First-principles data

Calculations on MgMnMo2N4 [P2/c] with r2SCAN yield a unit-cell volume of 159.0 Å³ and a number of atoms in the cell of 16.
Calculations on cadmium(II) telluride [P4₂/mnm] with r2SCAN+rVV10 yield a unit-cell volume (Z = 4) of 291.3 Å³.
With SOGGA, we obtain for Ti₅In₃ [P6₃/mcm] a unit-cell volume of 295.8 Å³ and a number of atoms in the cell of 16.
With r2SCAN+U, we obtain for Y₇Cu₁₆CoO₃₂ [P1] a unit-cell volume (56 atoms) of 601.4 Å³ and a volume per atom of 10.74 Å³.
With r2SCAN, we obtain for LiNi₄Cd [F4̄3m] a unit-cell volume of 302.9 Å³, a number of atoms in the cell of 24 and a volume per atom of 12.62 Å³.
With MS2, we obtain for AlBN₂ [P4̄m2] a unit-cell volume of 32.25 Å³ and a number of atoms in the cell of 4.
Calculations on BeMg₃TeS₃ [R3m] with GAM yield a unit-cell volume (hexagonal axes, Z = 3) of 558.0 Å³.
With r2SCAN+rVV10, we obtain for Sc2SbTe [P63/mmc] a unit-cell volume of 203.4 Å³ and a number of formula units Z of 2.
Calculations on PdS6F2 [C2/m] with r2SCAN+rVV10 yield a unit-cell volume of 349.2 Å³ and a number of atoms in the cell of 18.
Calculations on PbLaPSe [R3m] with HSE06 yield a unit-cell volume (hexagonal axes, 12 atoms) of 347.0 Å³.
With MACE-MPA-0+D3(BJ) (machine-learned potential), we obtain for W₃S₂Se₂Te₂ [P3m1] a unit-cell volume of 192.4 Å³ and a number of atoms in the cell of 9.
With LDA, we obtain for TiTaCr₄ [F4̄3m] a unit-cell volume of 308.1 Å³ and a number of formula units Z of 4.
With PET-OMat-S (machine-learned potential), we obtain for Ti₂CrN₃ [Immm] a unit-cell volume (12 atoms) of 111.9 Å³.
With r2SCAN+D3(BJ), we obtain for ferroelectric thiourea (thiocarbamide) a unit-cell volume (Z = 4) of 338.1 Å³.
Calculations on Pt₄CoCu₃O₈ [R3̄m] with CHGNet 0.3.0 (machine-learned potential) yield a unit-cell volume (hexagonal axes, Z = 3) of 542.1 Å³.
Calculations on Ba₂Si(BF₄)₂F₆ [R3] with r2SCAN yield a unit-cell volume (hexagonal axes, Z = 3) of 810.0 Å³.
With r2SCAN, we obtain for Li4Ge2Si3O12 [R-3c] a unit-cell volume (hexagonal axes) of 1293 Å³ and a number of formula units Z of 6.
Calculations on TlS₂O₆F₂ [P3̄] with r2SCAN+rVV10 yield a unit-cell volume of 170.4 Å³ and a number of formula units Z of 1.
With MACE-MPA-0 (machine-learned potential), we obtain for Ti₆Ru₂ZnCd₃ [I4mm] (remark: doubtful: it relaxed to a cell whose proportions differ from the given one's by over 8%) a unit-cell volume (24 atoms) of 409.8 Å³.
Calculations on BeZnSi₂P₄ [I4̄] with r2SCAN yield a unit-cell volume (Z = 2) of 284.5 Å³.
Calculations on titanium orthosilicate [Pmmm] with PBEsol yield a unit-cell volume of 110.1 Å³, a number of atoms in the cell of 12 and a volume per atom of 9.178 Å³.
With r2SCAN+U, we obtain for CoPuF₅ [C2/c] a unit-cell volume (Z = 4) of 444.9 Å³.
With HSE06, we obtain for Ta₃Zr₅ [P4/mmm] (remark: doubtful: it relaxed to a cell whose proportions differ from the given one's by over 8%) a unit-cell volume (8 atoms) of 171.3 Å³.
Calculations on TiMoCo₆ [P6̄m2] with PBEsol yield a unit-cell volume of 88.57 Å³ and a number of formula units Z of 1.